Simulation summary

KGdCu<sub>2</sub>F<sub>8</sub> in I422, No. 97, Mössbauer hyperfine parameters of 155Gd
functional: DFT (r2SCAN)
gadolinium isomer shift δ<sub>IS</sub> (rel. to source in SmPd<sub>3</sub> matrix): 0.62 mm/s
Gd quadrupole coupling constant: 2.38 mm/s
V<sub>zz</sub> at the Gd nucleus: 5.42 ×10²¹ V/m²
EFG asymmetry parameter η at the Gd site: 0.00